{"formula": "LaIr2Ga3", "sg": "Cmcm", "xc": "r²SCAN", "remark": "metallic, and in good metals electrons carry most of the heat", "ratio of bulk modulus to shear modulus": 2.78, "longitudinal elastic wave velocity (vl) [km/s]": 4.25, "transverse acoustic velocity [km/s]": 2.10, "Debye-averaged speed of sound [km/s]": 2.35, "Debye temperature [K]": 266, "minimum lattice contribution to the thermal conductivity [W/mK]": 0.68}
{"formula": "CsAsP2Se7", "sg": "C2", "xc": "r2SCAN+rVV10", "nearest-neighbour P–Se distance [Å]": 2.17, "nearest-neighbour As–Se distance [Å]": 2.67, "nearest-neighbour Cs–Se distance [Å]": 3.61}
{"formula": "Ba2La2Cu2Ti2O11", "sg": "P4/mmm", "xc": "r²SCAN", "formation enthalpy [eV per atom]": -2.95}
{"formula": "CrAsS", "sg": "P213", "xc": "r2SCAN and HSE06", "max. longitudinal piezo coefficient e [C/m²]": 0.14, "maximum d33 over all directions [pC/N]": 1.2, "largest shear piezoelectric strain coefficient [pC/N]": 2.1, "magnitude of dh [pC/N]": 0.0, "largest longitudinal piezoelectric voltage constant [mV m/N]": 10.2, "maximum thickness-mode electromechanical coupling coefficient k_t² [%]": 0.1}